DFT results

Cr3MnSn2 in P4mm, #99
functional: PBEsol
volume of the unit cell: 82.73 Å³
number of atoms in the cell: 6

Rb2WO4 in C2/m, #12
functional: r2SCAN+rVV10
volume of the unit cell: 556.9 Å³
number of atoms in the cell: 28

Dy6IO12 in R-3, #148
functional: r2SCAN
volume of the unit cell (hexagonal axes): 783.2 Å³
number of atoms in the cell: 57

Fe3O5 in Ima2, #46
functional: r2SCAN
volume of the unit cell (Z = 4): 392.6 Å³